DFT results

crystal	space group	case	method	remark	result
RbAlSe2	R-3m	-	SCAN	-	E_form -1.13 eV/atom
LaRu2SnP	No. 129	-	r2SCAN	-	EFG V_zz (P) -3.38 ×10²¹ V/m²; asymmetry parameter of the electric field gradient at P 0.00
CdSbP	C2	-	r²SCAN+rVV10 and r²SCAN	-	average LO phonon energy 15 meV
Fe6IrGa	No. 166	-	r2SCAN	-	Ir local moment 0.92 Bohr magnetons; Ga local moment -0.10 Bohr magnetons
AgHf(BO3)2	No. 15	-	r2SCAN	-	mean atoms-in-molecules (AIM) charge on Ag 1.06 e; mean atoms-in-molecules (AIM) charge on Hf 2.80 e; mean atoms-in-molecules (AIM) charge on B 2.42 e; mean atoms-in-molecules (AIM) charge on O -1.45 e
TiPt2S2Se4	No. 156	at p = 0.5 GPa	r²SCAN+rVV10	-	K_0 48 GPa
film of SrCaSn (100) on ZnO (10-10)	-	-	r²SCAN+rVV10	-	work of interfacial separation 1.60 J m⁻²; shortest interfacial contact distance 2.27 Å; interface dipole barrier -1.86 eV
P2OS2	No. 12	-	HSE06+D3	doubtful	directionally averaged hole effective mass (harmonic mean) 1.065 m_0
MgNbFe4	No. 216	-	r2SCAN	-	abs. cross section per particle volume (small sphere in water, 400–700 nm) 12 μm²/μm³; abs. cross section per particle volume (small sphere in water, 700–1350 nm) 4.1 μm²/μm³
AgZn5	Cmmm	+2.4% biaxial strain in the (001) plane, other dimensions held	vdW-DF-cx	-	DOS near E_F (about ±0.2 eV) 0.292 states/eV per atom
film of SrF2 (111) on hexagonal CdS (0001)B, lattice match 3	-	-	r²SCAN+rVV10	-	work of interfacial separation 0.606 J m⁻²; shortest interfacial contact distance 2.49 Å; interface dipole barrier -0.611 eV
MnPt9Ga2	No. 123	-	r2SCAN	-	mean Bader atomic volume of manganese 9.6 Å³; mean Bader atomic volume of platinum 16.6 Å³; mean Bader atomic volume of gallium 10.2 Å³
C15H13Br2CoN5S	No. 2	-	r²SCAN+rVV10	-	EFG V_zz (Co) 4.22 ×10²¹ V/m²; asymmetry parameter of the electric field gradient at Co 0.69; modulus of the cobalt nuclear quadrupole coupling e²Qq/h 42.8 MHz; Co NQR frequency ν_NQR (highest line) 8.71 MHz; EFG V_zz (S) 22.1 ×10²¹ V/m²; asymmetry parameter of the electric field gradient at S 0.25
SrTiSi3O9	No. 188	-	r2SCAN	signs depend on the cell's orientation	linear electrooptic coefficient r22 (electronic only) -0.36 pm/V
Cu6Hg3As4S12	R3	N on S's site, site 9b at 0.11 0.34 0.72, in the growth that favours it most	r²SCAN with HSE06 band edges	-	formation energy at the VBM for charge state +1 3.75 eV; formation energy at the VBM for charge state 0 3.04 eV; formation energy at the VBM for charge state -1 3.08 eV
Mn2CoGe	No. 44	-	r2SCAN	-	modulus of the germanium nuclear quadrupole coupling e²Qq/h 12.3 MHz; Ge NQR frequency ν_NQR (highest line) 2.00 MHz
SrAg7Al5	No. 44	-	r2SCAN	-	mean atoms-in-molecules (AIM) charge on Sr 1.35 e; mean atoms-in-molecules (AIM) charge on Ag -0.68 e; mean atoms-in-molecules (AIM) charge on Al 0.68 e
Ba2SnTe2S2	No. 11	-	r²SCAN+rVV10	-	EFG V_zz (Sn) 2.65 ×10²¹ V/m²; asymmetry parameter of the electric field gradient at Sn 0.75; EFG V_zz (S) 11.5 ×10²¹ V/m²; asymmetry parameter of the electric field gradient at S 0.10; modulus of the sulfur nuclear quadrupole coupling e²Qq/h 19.4 MHz; S NQR frequency ν_NQR (highest line) 9.69 MHz
MgRh2Ga2	No. 127	-	r2SCAN	-	ρ × λ (worst axis) 15.6 ×10⁻¹⁶ Ω m²
HfZrRh2Sb2	No. 160	-	r2SCAN	-	average LO phonon energy 29 meV
RuGe	No. 221	-	r2SCAN	-	ε_2 at 3 eV excluding the intraband (Drude) term 16; ε_2 at 5 eV excluding the intraband (Drude) term 8.6
Y2HfN3	No. 71	-	r2SCAN	-	energy below which phonons contribute half of the electrical resistivity at 77 K 15 meV
bismuth trioxide (Bi2O3)	No. 60	conduction electrons	HSE06 + SOC	-	absolute Seebeck coefficient S(T = 900 K) at doping level N = 1e+18 cm⁻³ -574 μV/K; absolute Seebeck coefficient S(T = 900 K) at doping level N = 1e+19 cm⁻³ -377 μV/K; absolute Seebeck coefficient S(T = 900 K) at doping level N = 1e+20 cm⁻³ -190 μV/K; absolute Seebeck coefficient S(T = 900 K) at doping level N = 1e+21 cm⁻³ -59 μV/K
LaIrC2	No. 9	-	r2SCAN	-	K_0 170 GPa
Na3Sm2TmSe6	No. 12	-	r²SCAN+rVV10	-	m_e* along a 0.44 m_0; electron mass parallel to the b-axis 0.45 m_0; electron effective mass perpendicular to the ab plane 0.65 m_0
gudmundite (FeSbS)	-	-	r2SCAN	-	electron–LO-phonon coupling constant α_e 0.630; E_b (electron polaron) 25 meV; electron polaron effective mass 4.8 m_0; average LO phonon energy 40 meV
diamond (carbon)	-	H interstitial neighboring a C self-interstitial (H_i–C_i)	r2SCAN	-	(1+/0) CTL above the VBM 0.58 eV; (0/1−) CTL above the VBM 3.70 eV
SrBiF7	No. 11	conduction electrons	HSE06 + SOC	-	absolute Seebeck coefficient S(T = 300 K) at doping level N = 1e+18 cm⁻³ -480 μV/K; absolute Seebeck coefficient S(T = 300 K) at doping level N = 1e+19 cm⁻³ -285 μV/K; absolute Seebeck coefficient S(T = 300 K) at doping level N = 1e+20 cm⁻³ -115 μV/K; absolute Seebeck coefficient S(T = 300 K) at doping level N = 1e+21 cm⁻³ -29 μV/K
Mg2AgAl2	C2/m	-	r2SCAN	-	unscreened Drude ħω_p 7.02 eV; minimum unscreened plasma energy over polarizations 5.05 eV; lowest plasmon excitation energy 12.41 eV; LSPR quality factor −ε′/ε″ (λ = 633 nm) 0.71; total solar absorptance of an opaque surface 22 %; visible transmittance T_vis at a film thickness of 10 nm 12 %
TiTaCo2	Fm-3m	-	r2SCAN	-	N(E_F) including spin-orbit coupling 0.88 per eV per atom; E_coh (SOC) 5.65 eV/atom
Pnma ZrGe(010) on R-3 MgPdF6(01-12)	-	-	r²SCAN+rVV10	-	shortest interfacial contact distance 1.91 Å; interface dipole barrier -4.36 eV
ThPt2Si2	No. 129	-	r2SCAN	-	number of 6d electrons per thorium atom in filled states 2.9; occupied Th 6d band center relative to the Fermi level -3.14 eV; number of 5f electrons per thorium atom in filled states 0.6; occupied Th 5f band center relative to the Fermi level -2.28 eV; number of 5d electrons per platinum atom in filled states 8.9; occupied Pt 5d band center relative to the Fermi level -4.55 eV